LaPt2GeSi in Pmm2 by PET-OMat-S (machine-learned potential) => unit cell volume 191.3 Å³, number of formula units Z 2
BiTaO4 in Cmc21 by DFT-PBEsol => unit cell volume 330.7 Å³, number of formula units Z 4
Sr2Cu(AsO4)2 in C2/m by DFT-r2SCAN => unit cell volume (Z = 2) 399.9 Å³, volume per atom 15.38 Å³
Ta3HfC4 in Pmmm by DFT-HSE06 => unit cell volume (8 atoms) 90.55 Å³